According to PBEsol, TaPt2 (space group Pnma) (remark: without LO-TO splitting) has an ω_max(Γ) of 188 cm-1.